r²SCAN+U run on MnRaF5 in No. 19 finished: spin splitting between the valence band edges = 2.28 eV, CBM offset between the two spin channels = 1.94 eV
BEEF-vdW run on Si2GeSn in No. 8, -1.5% strain applied along the [010] axis finished: mean atomic volume = 25.7 Å^3/atom
DFT (r2SCAN) run on CaGeB2O6 in No. 15 finished: conduction-band effective mass = 0.70 m_0
DFT (r2SCAN) run on NbO(PO4) in Pna21, at 300 K finished: phonon frequency below which 90% of the heat is carried = 615 cm⁻¹